Simulation summary

[r2SCAN+SOC] Nb2PdS5 (C2/m), electrons (remark: The undoped crystal's own electrons and holes change the coefficient by 10 μV/K or more up to 10²⁰ per cm³ at 300 K, up to 10²¹ at 600 K and up to 10²¹ at 900 K, and the second set's often at heavier doping and lower temperature too. Those values, of which some even have their sign reversed, hang on the overlap, and on giving electrons and holes the same relaxation time. r2SCAN can close a real gap. HSE06 gives these bands no gap): Seebeck coefficient α for a doping density of 1e+18/cm³ at 300 K = 9 μV/K, Seebeck coefficient α for a doping density of 1e+19/cm³ at 300 K = 8 μV/K, Seebeck coefficient α for a doping density of 1e+20/cm³ at 300 K = 5 μV/K, Seebeck coefficient α for a doping density of 1e+21/cm³ at 300 K = -27 μV/K
[r²SCAN] monoclinic yttrium selenide fluoride (P21/m, no. 11): static dielectric constant κ = 13
[GFN1-xTB (tight binding)] trigonal Ge3Si8C (P3m1, no. 156) (remark: without LO-TO splitting): highest-frequency Γ mode without LO–TO splitting = 504 1/cm
[r2SCAN+U] BaTmFe4O7 (P21) (remark: 4f levels left out; 4f moments left out): hydrostatic pressure coefficient of the energy gap = -15.5 meV/GPa, theoretical dE_g/d ln V = 1.85 eV, theoretical dE_g^dir/d ln V = 1.25 eV, logarithmic derivative of the magnetic moment with respect to volume = 0.11, bulk modulus of elasticity = 119 GPa
[r2SCAN+rVV10] monoclinic C9H10AgNO2 (P21, no. 4): N 2p orbital occupancy per atom = 4.1, occupied N 2p band center relative to the valence band maximum = -5.78 eV, H 1s orbital occupancy per atom = 0.7, occupied H 1s band center relative to the valence band maximum = -5.88 eV
[r²SCAN] monoclinic NbSr2N3(001) surface (C2/c, no. 15), 18.7 Å thick: E_vac − E_VBM = 4.1 eV
[r²SCAN] tetragonal GaZn3Au4Sr2 (P-4m2, no. 115): width of the hyperbolic region = 0.00 eV, mean imaginary part of the interband dielectric function from 800 to 2500 nm = 48
[r²SCAN] tetragonal ZnCu2GeTe4 (I-42m, no. 121), [001], [100] shear strain component = +1.12%: mean nearest-neighbour (NN) spacing = 2.577 Å, min. Cu–1NN distance = 2.551 Å, maximum first-shell bond length around copper = 2.557 Å
[r2SCAN+rVV10 shifted to the HSE06 gap] triclinic TaIn2Br8 (P-1, no. 2): refractive index at 589 nm at 51° to the c axis = 0.45, index of refraction at 47° to the b-axis for a wavelength of 589 nm = 2.23, refractive index at 589 nm in a direction 20° from the a axis = 2.40
[r²SCAN] hexagonal AuTi4C2As (P-6m2, no. 187): ΔEf = -0.9 eV per atom
[r²SCAN] tetragonal PtHfCa (P4/nmm, no. 129): Fermi-level DOS projected onto Ca 3d orbitals (per eV per Ca atom) = 0.50, Fermi-level DOS projected onto Hf 5d orbitals (per eV per Hf atom) = 0.99, Fermi-level DOS projected onto Pt 5d orbitals (per eV per Pt atom) = 0.13
[r2SCAN+rVV10] orthorhombic AuK5O2 (Cmcm, no. 63): K 3p orbital occupancy per atom = 6.0, occupied K 3p band center relative to the valence band maximum = -13.49 eV, Au 5d orbital occupancy per atom = 9.9, occupied Au 5d band center relative to the valence band maximum = -3.26 eV, O 2p orbital occupancy per atom = 5.3, occupied O 2p band center relative to the valence band maximum = -0.28 eV
[r2SCAN+rVV10] trigonal Se(10-10)/tetragonal Ba2ZrO4(001) interface: W_sep = 0.559 J/m^2, closest atomic contact across the interface = 1.89 Å, interface dipole potential = 2.05 eV
[r²SCAN] tetragonal AgLiKPS4 (I-4, no. 82): EFG tensor eigenvalue Vzz for K = 0.30 ×10²¹ V/m², asymmetry parameter η of the K EFG tensor = 0.00, magnitude of CQ(K) = 0.436 MHz, highest-frequency K NQR line = 0.218 MHz, EFG tensor eigenvalue Vzz for Li = 0.118 ×10²¹ V/m², asymmetry parameter η of the Li EFG tensor = 0.00
[r²SCAN] cubic Sc5La3O12 (Ia-3d, no. 230), T = 600 K: phononic part of the thermal conductivity = 2.3 W m-1 K-1, κ_lat without phonon-isotope scattering = 2.3 W m-1 K-1, κ_lat (grain size 100 nm) = 1.9 W m-1 K-1, phonon thermal diffusivity = 0.85 mm²/s, isochoric heat capacity per unit volume = 2.73 MJ/(m³ K), anharmonic phonon linewidth as a percentage of phonon frequency (weighted by heat capacity) = 5.3
[r²SCAN] tetragonal Ta5Ge3 (I4/mcm, no. 140): shear modulus G = 108 GPa, E-modulus = 277 GPa, Poisson ratio (ν) = 0.28, ρ_calc = 14.2 g/cc, bulk modulus of elasticity = 209 GPa, universal anisotropy index A^U = 0.21
[MACE-MPA-0 (machine-learned potential)] rhombohedral ZnYAsO (R-3m, no. 166): ΔEf = -1.9 eV per atom
[a fit to the RPA's screening (on r2SCAN's bands)] tetragonal ordered In0.25Ga0.25Al0.5Sb (P-42m, no. 111): screening wavenumber = 1.13 Å⁻¹
[r²SCAN] hexagonal AlTa2B6 (P6/mmm, no. 191): EFG tensor eigenvalue Vzz for Ta = 7.15 ×10²¹ V/m², asymmetry parameter η of the Ta EFG tensor = 0.00, magnitude of CQ(Ta) = 548 MHz, highest-frequency Ta NQR line = 118 MHz, EFG tensor eigenvalue Vzz for Al = 0.79 ×10²¹ V/m², asymmetry parameter η of the Al EFG tensor = 0.00
[r²SCAN] tetragonal FeMgLa2C (P4/mmm, no. 123): net magnetization = 0.0 Bohr magnetons per atom
[r2SCAN+rVV10] C16H14Cl2CuN4S2 (P21/c): EFG tensor eigenvalue Vzz for Cu = -1.97 ×10²¹ V/m², asymmetry parameter η of the Cu EFG tensor = 0.66, magnitude of CQ(Cu) = 10.5 MHz, highest-frequency Cu NQR line = 5.62 MHz, EFG tensor eigenvalue Vzz for S = -21.1 ×10²¹ V/m², asymmetry parameter η of the S EFG tensor = 0.85
[rSCAN] tetragonal RuYPO (P4/nmm, no. 129): ΔEf = -2.3 eV per atom
[r²SCAN] hexagonal Sn2AuLa6 (P-62m, no. 189): electronic density of states at the Fermi level N(EF) = 0.73 per eV per atom
[r²SCAN] monoclinic Al8Rh2Ge (C2/m, no. 12): reflectivity at 450 nm = 62 %, reflectivity at 550 nm = 59 %, reflectivity at 633 nm = 60 %, reflectivity at 650 nm = 60 %